At the DFT (LDA) level, rhombohedral Ti2SnN (R-3m, No. 166) shows a near-Fermi-level density of states (DOS, window half-width ≈ 0.2 eV) of 0.708 states/eV per atom and an average electron speed at the Fermi level of 3.809 10⁵ m/s.

According to rev-vdW-DF2, RuMo3 (P21/m) has a near-Fermi-level density of states (DOS, window half-width ≈ 0.2 eV) of 0.948 states/eV per atom.

At the hybrid DFT (HSE06) level, the (010) facet of orthorhombic Y6RuRh5 (Cmmm, No. 65) (t_film = 14.3 Å) shows a near-Fermi-level density of states (DOS, window half-width ≈ 0.2 eV) of 0.432 states/eV per atom.

At the optB88-vdW level, the (10-10) facet of hexagonal CaMg6Y2 (P6/mmm, No. 191) (t_film = 15.6 Å) shows a near-Fermi-level density of states (DOS, window half-width ≈ 0.2 eV) of 1.044 states/eV per atom.

According to MS-B86bl, cubic CoGaSn (F-43m, No. 216) has a near-Fermi-level density of states (DOS, window half-width ≈ 0.2 eV) of 0.645 states/eV per atom and an average electron speed at the Fermi level of 6.206 10⁵ m/s.

At the AM05 level, hexagonal Cu5In (P-62m, No. 189) shows a near-Fermi-level density of states (DOS, window half-width ≈ 0.2 eV) of 0.292 states/eV per atom.

At the hybrid DFT (HSE06) level, Sr2Zn3Al5 (P-4m2) (remark: doubtful) shows a near-Fermi-level density of states (DOS, window half-width ≈ 0.2 eV) of 0.271 states/eV per atom.

According to optB86b-vdW, trigonal HfZr3Sn2As2 (P3m1, No. 156) has a near-Fermi-level density of states (DOS, window half-width ≈ 0.2 eV) of 0.682 states/eV per atom.